Simulation summary

Crystal	Symmetry	Case	Theory	Remark	Result
Ag1 Ba1 S6 Sn2	C2/c, No. 15	-	r2SCAN+rVV10	-	field gradient Vzz (Ag) -3.08 ×10²¹ V/m²; field gradient's asymmetry (Ag) 0.32; field gradient Vzz (Ba) -6.20 ×10²¹ V/m²; field gradient's asymmetry (Ba) 0.49; quadrupole coupling size (Ba) 35.4 MHz; highest NQR line (Ba) 18.4 MHz
CsNbB2O6	Pmn21	interstitial H, in the growth that favours it most	r2SCAN with HSE06 band edges	-	formation energy with Fermi level at valence band top (charge +1) -2.53 eV; formation energy with Fermi level at valence band top (charge 0) 1.13 eV; formation energy with Fermi level at valence band top (charge -1) 5.39 eV
SrUN2	R-3m	-	r²SCAN	-	calculated band gap 0.00 eV
Cu1 Ge1 Ho1	P6₃/mmc, No. 194	-	r²SCAN	-	shear modulus 62.2 GPa; Young's modulus 154 GPa; Poisson ratio 0.24; density 8.92 g/cm³; hydrostatic bulk modulus 95.3 GPa; universal anisotropy index 0.42
Pm-3m FeCo(110) on I4/mmm Hf3Te2(001)	-	-	r2SCAN+rVV10	-	work of separation 1.19 J/m²; shortest distance across 2.51 Å; contact potential 0.915 eV
Gd1 In1 O2	P3̄m1, No. 164	-	r²SCAN	-	formation energy -2.63 eV per atom
Ag3 P11	Cm, No. 8	hole transport	r2SCAN+SOC	The undoped crystal's own electrons and holes change the coefficient by 10 μV/K or more up to 10¹⁸ per cm³ at 900 K, and the second set's often at heavier doping and lower temperature too. Those values hang on the gap, and on giving electrons and holes the same relaxation time. r2SCAN usually makes a gap too narrow. HSE06 gives these bands a gap of 1.44 eV	Seebeck coefficient at 600 K (doping 1e+18 per cm³) 472 μV/K; Seebeck coefficient at 600 K (doping 1e+19 per cm³) 278 μV/K; Seebeck coefficient at 600 K (doping 1e+20 per cm³) 116 μV/K; Seebeck coefficient at 600 K (doping 1e+21 per cm³) 55 μV/K
Cr2 Mg1 Se4	Fd3̄m, No. 227	temperature: 300 K	r²SCAN	-	frequency below which heat is carried (50%) 48 cm-1; frequency below which heat is carried (90%) 105 cm-1
Mo1 Nb2 Ta1 Ti1	P2₁/m, No. 11	-	r²SCAN	-	bulk modulus 184 GPa
Ba2As	I4/mmm	-	r2SCAN+rVV10	-	hydrostatic bulk modulus 27.3 GPa
SrMg2PtGa	I4mm	-	SevenNet-0 (machine-learned potential)	-	formation energy -0.58 eV per atom
Mn1 Pu1 S3 Tl1	P2₁/m, No. 11	-	r2SCAN+rVV10	-	nearest neighbours (Mn–S) 2.36 Å; nearest neighbours (Pu–S) 2.75 Å; nearest neighbours (Tl–S) 3.13 Å